Simulation summary

La4Ga2Ge5 (P2/m, monoclinic) was studied in r²SCAN, where its electron occupation of the 4p subshell per gallium atom equals 2.1, its gallium 4p band centre (filled states only, Fermi level at zero) equals -2.83 eV, its electron occupation of the 4s subshell per germanium atom equals 1.4, its germanium 4s band centre (filled states only, Fermi level at zero) equals -8.23 eV, its electron occupation of the 4p subshell per germanium atom equals 2.7 and its germanium 4p band centre (filled states only, Fermi level at zero) equals -2.45 eV. Within r²SCAN, V3W2Mo3 (Immm, orthorhombic) is found to have an electron occupation of the 3d subshell per vanadium atom of 3.9, a vanadium 3d band centre (filled states only, Fermi level at zero) of -1.67 eV, an electron occupation of the 5d subshell per tungsten atom of 5.0, a tungsten 5d band centre (filled states only, Fermi level at zero) of -2.72 eV, an electron occupation of the 4d subshell per molybdenum atom of 5.3 and a molybdenum 4d band centre (filled states only, Fermi level at zero) of -2.23 eV. Within r2SCAN+rVV10, Y8ZnAs3Te4 (R-3m, rhombohedral) is found to have an electron occupation of the 4d subshell per yttrium atom of 2.1, an electron occupation of the 3d subshell per zinc atom of 9.9, a zinc 3d band centre (filled states only, Fermi level at zero) of -7.03 eV, an electron occupation of the 4s subshell per arsenic atom of 1.5, an arsenic 4s band centre (filled states only, Fermi level at zero) of -11.24 eV and an electron occupation of the 4p subshell per arsenic atom of 4.0. Ba2CuTeS5 (Cmc21) was studied in r2SCAN+rVV10, where its electron occupation of the 5p subshell per tellurium atom equals 3.0, its electron occupation of the 3p subshell per sulfur atom equals 5.0 and its barycentre of the filled part of the S 3p band referenced to the valence band edge Ev equals -2.28 eV. CaPdO3 (R-3, rhombohedral) was studied in r²SCAN, where its electron occupation of the 4d subshell per palladium atom equals 7.9, its barycentre of the filled part of the Pd 4d band referenced to the valence band edge Ev equals -3.62 eV, its electron occupation of the 2p subshell per oxygen atom equals 5.0 and its barycentre of the filled part of the O 2p band referenced to the valence band edge Ev equals -2.70 eV. Within r2SCAN+U, Li6Fe2O7 (P-1) is found to have an electron occupation of the 3d subshell per iron atom of 5.7, a barycentre of the filled part of the Fe 3d band referenced to the valence band edge Ev of -5.17 eV, an electron occupation of the 2p subshell per oxygen atom of 5.2 and a barycentre of the filled part of the O 2p band referenced to the valence band edge Ev of -2.26 eV. Within r2SCAN+rVV10, SrBi2Sb (P4/mmm, tetragonal) is found to have an electron occupation of the 6s subshell per bismuth atom of 1.9, a bismuth 6s band centre (filled states only, Fermi level at zero) of -10.89 eV, an electron occupation of the 6p subshell per bismuth atom of 3.4, a bismuth 6p band centre (filled states only, Fermi level at zero) of -2.59 eV, an electron occupation of the 5s subshell per antimony atom of 1.9 and an antimony 5s band centre (filled states only, Fermi level at zero) of -8.94 eV. plutonium dodecaboride (Fm-3m, cubic) was studied in r²SCAN, where its electron occupation of the 6d subshell per plutonium atom equals 2.4, its barycentre of the filled part of the Pu 6d band referenced to the valence band edge Ev equals -5.34 eV, its electron occupation of the 5f subshell per plutonium atom equals 5.2, its barycentre of the filled part of the Pu 5f band referenced to the valence band edge Ev equals -1.08 eV, its electron occupation of the 2p subshell per boron atom equals 2.3 and its barycentre of the filled part of the B 2p band referenced to the valence band edge Ev equals -4.82 eV. Ba6Sn7S20 (C2/c, monoclinic) was studied in r2SCAN+rVV10, where its electron occupation of the 5p subshell per barium atom equals 6.0, its barycentre of the filled part of the Ba 5p band referenced to the valence band edge Ev equals -11.76 eV, its electron occupation of the 5s subshell per tin atom equals 1.2, its barycentre of the filled part of the Sn 5s band referenced to the valence band edge Ev equals -7.98 eV, its electron occupation of the 5p subshell per tin atom equals 2.0 and its electron occupation of the 3p subshell per sulfur atom equals 4.9. Within r2SCAN+U, Rb2LiFeF6 (Fm-3m, cubic) is found to have an electron occupation of the 4p subshell per rubidium atom of 6.0, a barycentre of the filled part of the Rb 4p band referenced to the valence band edge Ev of -7.03 eV, an electron occupation of the 3d subshell per iron atom of 5.5, a barycentre of the filled part of the Fe 3d band referenced to the valence band edge Ev of -5.01 eV, an electron occupation of the 2p subshell per fluorine atom of 5.8 and a barycentre of the filled part of the F 2p band referenced to the valence band edge Ev of -1.83 eV. Hf3Ti2Bi4 (C2/m, monoclinic) was studied in r²SCAN, where its electron occupation of the 5d subshell per hafnium atom equals 3.1, its hafnium 5d band centre (filled states only, Fermi level at zero) equals -2.17 eV, its electron occupation of the 3d subshell per titanium atom equals 2.9, its titanium 3d band centre (filled states only, Fermi level at zero) equals -1.47 eV, its electron occupation of the 6s subshell per bismuth atom equals 1.6 and its bismuth 6s band centre (filled states only, Fermi level at zero) equals -11.58 eV. Within r²SCAN, Sr2Au4GaSn3 (P-4m2) is found to have an electron occupation of the 5d subshell per gold atom of 9.7, a gold 5d band centre (filled states only, Fermi level at zero) of -5.02 eV, an electron occupation of the 4s subshell per gallium atom of 1.5, a gallium 4s band centre (filled states only, Fermi level at zero) of -5.95 eV, an electron occupation of the 4p subshell per gallium atom of 2.4 and a gallium 4p band centre (filled states only, Fermi level at zero) of -3.01 eV.